Simulation summary

## AgAlF₆ [R-3]
r²SCAN results
conventional cell volume (hexagonal axes): 281.5 Å³
number of formula units Z: 3

## In₅AlAs₆ [R3]
PBE0 results
conventional cell volume (hexagonal axes, 36 atoms): 985.2 Å³
volume per atom: 27.37 Å³

## Y₂GeAs [Cmcm]
r²SCAN results
conventional cell volume: 382.2 Å³
number of atoms in the cell: 16
volume per atom: 23.89 Å³

## Ta₂CoAl₃ [R-3m]
r²SCAN results
conventional cell volume (hexagonal axes, 18 atoms): 261.5 Å³
volume per atom: 14.53 Å³

## WZ AlAs
optB86b-vdW results
conventional cell volume (4 atoms): 93.04 Å³
volume per atom: 23.26 Å³

## CuIrSnS₄ [Imma]
SOGGA results
conventional cell volume (Z = 4): 509.6 Å³
volume per atom: 18.20 Å³

## Sr₂PdO₄ [Cmmm]
SevenNet-l3i5 (machine-learned potential) results
conventional cell volume: 242.4 Å³
number of formula units Z: 2

## TaIn [P2₁3]
r²SCAN results
conventional cell volume: 159.8 Å³
number of atoms in the cell: 8

## Ta₃WAl₁₂ [Immm]
EAM (force field) results
conventional cell volume: 539.2 Å³
number of formula units Z: 2

## PbCrO₄ [P2₁/c]
r²SCAN+rVV10 results
conventional cell volume: 343.4 Å³
number of atoms in the cell: 24

## Mo₂Mn₃Si [R-3m]
r²SCAN results
conventional cell volume (hexagonal axes, 18 atoms): 237.1 Å³

## CoGa₃(BO₃)₄ [R-3]
r²SCAN results
conventional cell volume (hexagonal axes, Z = 3): 502.8 Å³

## In₂NpSbO₈ [Cmmm]
r²SCAN results
conventional cell volume: 311.8 Å³
number of formula units Z: 2
volume per atom: 12.99 Å³

## NaMnCl₃ [R3c]
r²SCAN+U+rVV10 results
conventional cell volume (hexagonal axes, Z = 6): 676.8 Å³

## Ti3FeO6 [Cmc21]
PET-OMat-S (machine-learned potential) results
conventional cell volume: 414.6 Å³
number of atoms in the cell: 40
volume per atom: 10.37 Å³

## Nb₃Cu [P4/nmm]
r²SCAN results
conventional cell volume: 132.4 Å³
number of formula units Z: 2